Simulation summary

[r2SCAN meta-GGA] B1 PbTe: cell volume (Z = 4) = 277.4 Å³
[HSE06 hybrid DFT] In₂PSb [R3m]: cell volume V (hexagonal axes) = 724.5 Å³, number of atoms in the cell = 24
[r2SCAN meta-GGA] Hf₁₇N₁₁O₁₉Ti [Cm]: cell volume (Z = 2) = 1324 Å³
[PET-OMAD-S (machine-learned potential)] Ag₂GeSi₃Zr₂ [P-4m2]: cell volume = 134.1 Å³, number of formula units Z = 1, volume per atom = 16.77 Å³
[r2SCAN meta-GGA] Al₃MnPb₂Y₃ [P-62m]: unit cell volume = 204.7 Å³, number of atoms in the cell = 9, volume per atom = 22.75 Å³
[r2SCAN meta-GGA] Mo₂NbReRuTi₂ [Pnma]: volume of the conventional unit cell = 432.9 Å³, number of formula units Z = 4
[SevenNet-0 (machine-learned potential)] B₂V₃ [P4/mbm]: unit-cell volume (10 atoms) = 99.40 Å³
[r2SCAN+rVV10] Bi2CrS4 [Pm]: volume of the unit cell (42 atoms) = 927.8 Å³
[HSE06+D3] KSbSn [P6₃mc]: unit cell volume = 204.9 Å³, number of atoms in the cell = 6, volume per atom = 34.15 Å³
[MACE-MPA-0+D3(BJ) (machine-learned potential)] GaMgO₄Y [I4mm]: unit cell volume = 161.2 Å³, number of formula units Z = 2
[HSE06 hybrid DFT] hexagonal CoNiP [P-62m]: volume of the unit cell (9 atoms) = 93.09 Å³, volume per atom = 10.34 Å³
[r2SCAN meta-GGA] CuHf₅Sn₃ [P6₃/mcm]: unit cell volume = 366.5 Å³, number of formula units Z = 2
[r2SCAN meta-GGA] CuGa₃O₅ [Pnma]: cell volume = 390.2 Å³, number of formula units Z = 4, volume per atom = 10.84 Å³
[HSE06 hybrid DFT] NbTa₂W₅ [Cmmm]: conventional cell volume = 526.5 Å³, number of formula units Z = 4, volume per atom = 16.45 Å³
[r2SCAN meta-GGA] HfO2 [P42/nmc]: unit cell volume (6 atoms) = 65.60 Å³
[r2SCAN meta-GGA] L12 TiAl3 [Pm-3m]: unit-cell volume = 61.80 Å³, number of formula units Z = 1
[PET-OMat-S (machine-learned potential)] MoNb₃NiTi [I4/mmm]: volume of the conventional unit cell = 392.9 Å³, number of formula units Z = 4
[r2SCAN meta-GGA] Cs₄Se₁₄Ta₇ [P6₃/m]: unit-cell volume = 1424 Å³, number of atoms in the cell = 50
[r2SCAN meta-GGA] Al₂La [I4₁/amd]: cell volume (12 atoms) = 308.4 Å³
[MACE-MPA-0+D3(BJ) (machine-learned potential)] alpha-Ga2O3 [R-3c]: unit cell volume (hexagonal axes) = 293.6 Å³, number of formula units Z = 6
[MACE-MPA-0 (machine-learned potential)] Al₂B₆Ru [R-3m]: unit-cell volume (hexagonal axes, 27 atoms) = 227.6 Å³
[r2SCAN meta-GGA] Co4Pt [I4/m]: unit cell volume = 118.7 Å³, number of formula units Z = 2
[DFT (PBE)] Cl₃Mo [C2/m]: unit cell volume = 427.5 Å³, number of atoms in the cell = 16
[r2SCAN+rVV10] Sb₄Se₇Sn [P2₁/m]: conventional cell volume (24 atoms) = 669.1 Å³
[r2SCAN meta-GGA] PbGeO3 [R-3]: volume of the unit cell (hexagonal axes, 30 atoms) = 483.0 Å³
[SOGGA] RuNi4Al5 [P4/mmm]: cell volume V = 120.2 Å³, number of atoms in the cell = 10
[DFT (PBE)] bcc Li: volume of the unit cell (2 atoms) = 39.59 Å³
[r2SCAN+U] Sr3CaMn2FeO10 [I4mm]: unit-cell volume = 398.5 Å³, number of atoms in the cell = 34
[rev-vdW-DF2] orthorhombic BeSiN2 [Pna21]: cell volume (16 atoms) = 134.7 Å³, volume per atom = 8.420 Å³
[rev-vdW-DF2] BGaIn₂N₄ [Pmm2]: unit cell volume = 121.6 Å³, number of atoms in the cell = 8
[DFT-LDA] Ge2ZrSnO6 [R3m]: conventional cell volume (hexagonal axes, 30 atoms) = 404.9 Å³
[DFT (PBEsol)] AlNiTi [P6₃/mmc]: volume of the conventional unit cell = 80.77 Å³, number of formula units Z = 2, volume per atom = 13.46 Å³